crystal; space group; system; functional; calculated band gap [eV]; experiment
In12RhSc4; No. 229; -; r²SCAN; 0.00; -
ZnCdMg30O32; No. 123; -; HSE06; 5.31; -
CS2O3F2; No. 152; -; HSE06; 4.05; -
Ag8CuNi; Cmmm; -; HSE06; 0.00; -
LuNb0.1Ta0.9O4; No. 15; random substitutional alloy; HSE06; 5.42; -
PdZr2Si2; No. 71; -; WC; 0.00; -
rhombohedral Al4C3; No. 166; -; PBEsol0; 2.85; band gap 2.0 eV (approximate value)
MgCdSSe; P3m1; at 1.5 GPa; AM05; 1.88; -
Co4B6O13; No. 217; -; HSE06; 4.64; -
AlPd6Ba2B; No. 166; -; r²SCAN; 0.00; -
PdCs3O2; No. 58; -; r2SCAN+rVV10; 0.23; -
ordered PbGe0.5Si3.5; No. 160; -; HSE12s+SOC; 0.00; -
MoCuAl2; Cmmm; -; r²SCAN; 0.00; -
MgSiBP3; No. 9; -; GW (G0W0 from r2SCAN); 2.33; -
CrLiN2; No. 33; -; HSE06; 0.32; -
Ca2MnCrN4; Pmmn; -; HSE06; 1.03; -
La3WO6(BO3); P63; -; r²SCAN; 3.78; -
ordered Mg0.125Zn0.875Se; No. 216; -; HSE06; 2.49; -
WKSbO6; No. 46; -; G0W0 with spin-orbit coupling; 5.04; -
C10H8O4N6; No. 2; -; HSE06; 3.71; -
YLa2CaSb4; No. 10; -; r2SCAN+rVV10; 0.00; -
CdCN2(11-20); No. 166; 5.3-Å-thick slab; sX-LDA; 2.84; -
ordered Hf0.5Ti0.5O2; No. 109; -; r²SCAN; 2.78; Hf0.5Ti0.5O2 (orthorhombic, Pbcn): optical gap 3.42 eV (nanostructure, nanocrystalline sputtered film, allowed indirect transition, optical transmission)
ordered Sc0.25Al0.75N; No. 8; -; HSE06; 5.03; -